Computed values

Task: estimate the DFT (r2SCAN) result for AgGa7 (Fm-3m).
Answer: formation energy relative to the convex hull 127 meV atom⁻¹, cohesive energy 2.72 eV per atom, density of states at the Fermi level 0.28 per eV per atom, bare Sommerfeld coefficient 5.28 mJ/(mol K²) and density 7.04 g/cc

Task: estimate the DFT (r2SCAN) result for La2Ni9In (Cmmm).
Answer: formation energy relative to the convex hull 26 meV atom⁻¹, cohesive energy 4.59 eV per atom, density of states at the Fermi level 0.73 per eV per atom, bare Sommerfeld coefficient 20.8 mJ/(mol K²) and density 8.55 g/cc

Task: estimate the DFT (r2SCAN) result for Zr2CoGe (P21/m).
Answer: formation energy relative to the convex hull 63 meV atom⁻¹, cohesive energy 5.59 eV per atom, density of states at the Fermi level 0.85 per eV per atom, bare Sommerfeld coefficient 7.96 mJ/(mol K²) and density 7.28 g/cc

Task: estimate the DFT (r2SCAN) result for Sc2CrCo5B2 (P4/mbm, #127).
Answer: formation energy relative to the convex hull 31 meV atom⁻¹, cohesive energy 5.09 eV per atom, density of states at the Fermi level 0.28 per eV per atom, bare Sommerfeld coefficient 6.6 mJ/(mol K²) and density 6.82 g/cc